When CsSc5S8 in C2/m is calculated with r2SCAN meta-GGA, the phonon entropy at 50 K is 38 J/(mol K), the phonon entropy at 100 K is 118 J/(mol K), the phonon entropy at 200 K is 280 J/(mol K), the phonon entropy at 298 K is 399 J/(mol K), the phonon entropy at 600 K is 630 J/(mol K) and the phonon entropy at 1000 K is 806 J/(mol K).
When La2Fe14C in P42/mnm is calculated with r2SCAN meta-GGA, the E_above_hull is 74 meV per atom, the cohesive energy is 4.72 eV per atom, the electronic DOS g(EF) is 0.57 per eV per atom, the band-structure Sommerfeld coefficient γ_band is 22.8 mJ/(mol K²) and the theoretical density is 7.51 g/cc.